formula & space group & functional & result \\
\hline
hexagonal Ba1 Mn1 O9 Si3 & #188 & r²SCAN+U & electrons per atom (filled shells, Ba 5p) 5.9; band centre from the valence band top (filled shells, Ba 5p) -10.36 eV; electrons per atom (filled shells, Mn 3d) 4.7; band centre from the valence band top (filled shells, Mn 3d) -3.92 eV; electrons per atom (filled shells, Si 3p) 0.9; band centre from the valence band top (filled shells, Si 3p) -4.60 eV \\
trigonal Ga2 La1 Rh2 Sc1 & #164 & r2SCAN meta-GGA & electrons per atom (filled shells, La 5d) 2.1; band centre from the Fermi level (filled shells, La 5d) -1.86 eV; electrons per atom (filled shells, La 4f) 0.1; band centre from the Fermi level (filled shells, La 4f) -1.47 eV; electrons per atom (filled shells, Sc 3d) 1.8; band centre from the Fermi level (filled shells, Sc 3d) -2.61 eV \\
rhombohedral Na4 Np3 S8 Sc1 & #166 & r2SCAN meta-GGA & electrons per atom (filled shells, Sc 3d) 1.5; electrons per atom (filled shells, Np 6d) 2.0; electrons per atom (filled shells, Np 5f) 4.2; band centre from the valence band top (filled shells, Np 5f) -0.78 eV; electrons per atom (filled shells, S 3p) 4.8; band centre from the valence band top (filled shells, S 3p) -3.49 eV \\
tetragonal Co2 Fe1 Sc3 & #123 & r2SCAN meta-GGA & electrons per atom (filled shells, Sc 3d) 2.0; band centre from the Fermi level (filled shells, Sc 3d) -1.69 eV; electrons per atom (filled shells, Fe 3d) 6.7; band centre from the Fermi level (filled shells, Fe 3d) -2.51 eV; electrons per atom (filled shells, Co 3d) 7.9; band centre from the Fermi level (filled shells, Co 3d) -1.73 eV \\
orthorhombic Ge2 Ni5 Y1 & #71 & r2SCAN meta-GGA & electrons per atom (filled shells, Ge 4p) 3.2; band centre from the Fermi level (filled shells, Ge 4p) -4.15 eV \\
CaPtGa2Al & Imm2 & r2SCAN meta-GGA & electrons per atom (filled shells, Al 3p) 2.1; band centre from the Fermi level (filled shells, Al 3p) -3.73 eV \\
monoclinic Ca1 Ge2 Zn2 & #12 & r2SCAN meta-GGA & electrons per atom (filled shells, Zn 3d) 10; band centre from the Fermi level (filled shells, Zn 3d) -8.08 eV; electrons per atom (filled shells, Ge 4s) 1.6; band centre from the Fermi level (filled shells, Ge 4s) -9.23 eV; electrons per atom (filled shells, Ge 4p) 3.9; band centre from the Fermi level (filled shells, Ge 4p) -3.43 eV \\
cubic Bi2 Ca6 N1 O1 & #225 & r2SCAN meta-GGA & electrons per atom (filled shells, Bi 6s) 1.8; band centre from the Fermi level (filled shells, Bi 6s) -12.10 eV; electrons per atom (filled shells, Bi 6p) 4.9; band centre from the Fermi level (filled shells, Bi 6p) -3.60 eV; electrons per atom (filled shells, O 2p) 5.4; band centre from the Fermi level (filled shells, O 2p) -5.80 eV \\
rhombohedral Am1 Fr1 N3 O11 & #167 & r2SCAN meta-GGA & electrons per atom (filled shells, Am 6d) 1.5; band centre from the valence band top (filled shells, Am 6d) -3.79 eV; electrons per atom (filled shells, Am 5f) 6.0; band centre from the valence band top (filled shells, Am 5f) -1.11 eV; electrons per atom (filled shells, N 2p) 1.8; band centre from the valence band top (filled shells, N 2p) -7.26 eV \\
hexagonal Ga2 Nd1 & #191 & r2SCAN meta-GGA & electrons per atom (filled shells, Nd 5d) 2.0; band centre from the Fermi level (filled shells, Nd 5d) -1.78 eV; electrons per atom (filled shells, Ga 4s) 1.0; band centre from the Fermi level (filled shells, Ga 4s) -6.90 eV; electrons per atom (filled shells, Ga 4p) 2.3; band centre from the Fermi level (filled shells, Ga 4p) -2.47 eV \\
orthorhombic Ir1 Mn1 Ni4 & #65 & r2SCAN meta-GGA & electrons per atom (filled shells, Mn 3d) 5.6; band centre from the Fermi level (filled shells, Mn 3d) -2.61 eV; electrons per atom (filled shells, Ni 3d) 8.8; band centre from the Fermi level (filled shells, Ni 3d) -2.10 eV; electrons per atom (filled shells, Ir 5d) 8.1; band centre from the Fermi level (filled shells, Ir 5d) -3.14 eV \\
orthorhombic Al1 Ba2 In1 & #44 & r2SCAN meta-GGA & electrons per atom (filled shells, Ba 5p) 6.0; band centre from the Fermi level (filled shells, Ba 5p) -14.30 eV; electrons per atom (filled shells, In 5s) 1.3; band centre from the Fermi level (filled shells, In 5s) -5.33 eV; electrons per atom (filled shells, In 5p) 2.9; band centre from the Fermi level (filled shells, In 5p) -1.53 eV \\
Ca2MnWO6 & P21/c & r²SCAN+U & electrons per atom (filled shells, Mn 3d) 5.2; band centre from the valence band top (filled shells, Mn 3d) -2.37 eV; electrons per atom (filled shells, W 5d) 3.0; band centre from the valence band top (filled shells, W 5d) -5.56 eV; electrons per atom (filled shells, O 2p) 5.1; band centre from the valence band top (filled shells, O 2p) -3.60 eV \\
Sc5Zn2Bi & I4/mcm & r2SCAN meta-GGA & electrons per atom (filled shells, Sc 3d) 2.0; band centre from the Fermi level (filled shells, Sc 3d) -1.42 eV; electrons per atom (filled shells, Zn 3d) 9.9; band centre from the Fermi level (filled shells, Zn 3d) -7.29 eV; electrons per atom (filled shells, Bi 6s) 1.7; band centre from the Fermi level (filled shells, Bi 6s) -11.78 eV \\
LaNiGeSi2 & I4mm & r2SCAN meta-GGA & electrons per atom (filled shells, Ge 4s) 1.3; band centre from the Fermi level (filled shells, Ge 4s) -9.00 eV; electrons per atom (filled shells, Ge 4p) 2.7; band centre from the Fermi level (filled shells, Ge 4p) -3.77 eV; electrons per atom (filled shells, Si 3p) 2.6; band centre from the Fermi level (filled shells, Si 3p) -3.93 eV \\
tetragonal Co1 Cu1 In2 Ir2 Ti2 & #115 & r2SCAN meta-GGA & electrons per atom (filled shells, Cu 3d) 9.7; band centre from the Fermi level (filled shells, Cu 3d) -3.33 eV; electrons per atom (filled shells, In 5s) 1.2; band centre from the Fermi level (filled shells, In 5s) -7.04 eV; electrons per atom (filled shells, In 5p) 2.6; band centre from the Fermi level (filled shells, In 5p) -3.72 eV \\
orthorhombic Ba5 Bi2 Ge1 & #62 & r²SCAN+rVV10 & electrons per atom (filled shells, Bi 6s) 1.8; band centre from the valence band top (filled shells, Bi 6s) -9.58 eV; electrons per atom (filled shells, Bi 6p) 4.9; band centre from the valence band top (filled shells, Bi 6p) -1.11 eV \\
orthorhombic Ag5 Pd6 Zn1 & #65 & r2SCAN meta-GGA & electrons per atom (filled shells, Pd 4d) 9.5; band centre from the Fermi level (filled shells, Pd 4d) -2.03 eV; electrons per atom (filled shells, Ag 4d) 9.8; band centre from the Fermi level (filled shells, Ag 4d) -4.25 eV; electrons per atom (filled shells, Zn 3d) 10; band centre from the Fermi level (filled shells, Zn 3d) -6.89 eV \\
orthorhombic Ca1 P1 Sb1 Sr1 Zn1 & #36 & r²SCAN+rVV10 & electrons per atom (filled shells, Zn 3d) 10; band centre from the valence band top (filled shells, Zn 3d) -7.61 eV; electrons per atom (filled shells, Sb 5s) 1.8; band centre from the valence band top (filled shells, Sb 5s) -9.30 eV; electrons per atom (filled shells, Sb 5p) 4.8; band centre from the valence band top (filled shells, Sb 5p) -2.23 eV \\
orthorhombic Cd1 Co2 F8 Mg1 & #65 & r²SCAN+U & electrons per atom (filled shells, Cd 4d) 9.9; band centre from the valence band top (filled shells, Cd 4d) -6.39 eV; electrons per atom (filled shells, Co 3d) 7.1; band centre from the valence band top (filled shells, Co 3d) -2.10 eV; electrons per atom (filled shells, F 2p) 5.8; band centre from the valence band top (filled shells, F 2p) -3.86 eV \\
orthorhombic Au1 Ce1 Fr1 Se3 & #63 & r²SCAN+rVV10 & electrons per atom (filled shells, Ce 5d) 2.2; electrons per atom (filled shells, Ce 4f) 1.1; band centre from the valence band top (filled shells, Ce 4f) -0.79 eV; electrons per atom (filled shells, Au 5d) 9.6; band centre from the valence band top (filled shells, Au 5d) -3.58 eV; electrons per atom (filled shells, Se 4p) 4.6 \\
tetragonal C1 N1 O1 Zr6 & #102 & r2SCAN meta-GGA & electrons per atom (filled shells, N 2p) 4.1; band centre from the Fermi level (filled shells, N 2p) -4.90 eV \\
Ti4CoCu & P4/mmm & r2SCAN meta-GGA & electrons per atom (filled shells, Ti 3d) 3.0; band centre from the Fermi level (filled shells, Ti 3d) -1.42 eV; electrons per atom (filled shells, Co 3d) 7.8; band centre from the Fermi level (filled shells, Co 3d) -2.39 eV; electrons per atom (filled shells, Cu 3d) 9.7; band centre from the Fermi level (filled shells, Cu 3d) -3.46 eV \\
orthorhombic Ge1 Pd1 Pt2 & #69 & r2SCAN meta-GGA & electrons per atom (filled shells, Ge 4p) 2.6; band centre from the Fermi level (filled shells, Ge 4p) -5.30 eV \\